At the r²SCAN level, SrCoGa4 (Pmma) shows a unit cell volume of 220.9 Å³ and a number of formula units Z of 2.

According to LAK, TiAgZnGa (P4mm) has a unit cell volume (4 atoms) of 66.64 Å³.